## Ti₄MoSi₃ (space group Cmmm, orthorhombic)
PBEsol+DMFT results
Sommerfeld coefficient γ: 21.592 mJ/(mol K²)

## iridarsenite (IrAs₂)
PET-OMAD-S (machine-learned potential) results
lowest zone-center optical phonon frequency (negative if imaginary): 93.21 cm⁻¹
directionally averaged linear coefficient of thermal expansion (CTE) at room temperature: 6.391 10⁻⁶/K
Grüneisen parameter at room temperature: 1.332
molar heat capacity at constant pressure and 300 K: 69.75 J/(mol K)
entropy (298.15 K): 87.39 J/(mol K)

## TiV2C2 (space group R-3m), double counting: fixed, bands: r2scan, kelvin: 600
r2SCAN+DMFT at 600 K with a fixed double counting results
DMFT magnetic-ion character of the band-edge states (lesser of the two edge values, 0 if there is no gap or a broad band defines it): 0.00 %
electronic heat capacity coefficient by DMFT: 4.15 mJ/(mol K²)

## glassy SiB₀.₁₂₄ (2.267 g/cm3)
r2SCAN+rVV10 results
remark: a learned potential made the glass
phonon contribution to the entropy at room temperature: 2.42 k_B per atom
phonon zero-point energy: 61.7 meV/atom

## ScHf₂VC₄ (space group P2/m, monoclinic)
PBEsol+DMFT results
Sommerfeld coefficient γ: 3.904 mJ/(mol K²)

## Pd₁₄AuZn (space group Amm2, orthorhombic)
r2SCAN results
E_hull: 25 meV/atom
cohesive energy of the solid: 3.98 eV per atom
density of states at the Fermi level: 1.08 per eV per atom
Sommerfeld constant without mass enhancement: 40.8 mJ/(mol K²)
crystal density: 12.1 g/cc
heat of formation with spin-orbit effects included: -0.085 eV per atom

## Ac2BiNiO6 (space group C2/m)
r2SCAN+U results
E_hull: 93 meV/atom
density of states at the Fermi level: 0.13 per eV per atom
Sommerfeld constant without mass enhancement: 3.1 mJ/(mol K²)
crystal density: 9.35 g/cc
heat of formation with spin-orbit effects included: -2.399 eV per atom

## Zr₂RhB₆ (space group Pbam, orthorhombic)
r2SCAN results
E_hull: 40 meV/atom
cohesive energy of the solid: 6.76 eV per atom
density of states at the Fermi level: 0.21 per eV per atom
Sommerfeld constant without mass enhancement: 4.41 mJ/(mol K²)
crystal density: 6.61 g/cc

## PtPdTe₃Se (space group Cm, monoclinic)
PBEsol+DMFT results
Sommerfeld coefficient γ: 7.014 mJ/(mol K²)

## Pd2NiTe2 (space group Ibam), (010) surface, 11.3 Å film
PBEsol+DMFT results
Sommerfeld coefficient γ: 7.045 mJ/(mol K²)

## Au₅In₂Al (space group Cm, monoclinic)
r2SCAN results
E_hull: 67 meV/atom
cohesive energy of the solid: 3.39 eV per atom
density of states at the Fermi level: 0.31 per eV per atom
Sommerfeld constant without mass enhancement: 5.76 mJ/(mol K²)
crystal density: 13.14 g/cc
heat of formation with spin-orbit effects included: -0.207 eV per atom

## CaBe2P2 (space group P-3m1)
r2SCAN results
vibrational entropy at 50 K: 2.5 J/(mol K)
vibrational entropy at 100 K: 16.5 J/(mol K)
vibrational entropy at 200 K: 57.5 J/(mol K)
vibrational entropy at 298 K: 94.0 J/(mol K)
vibrational entropy at 600 K: 171.5 J/(mol K)
vibrational entropy at 1000 K: 233.0 J/(mol K)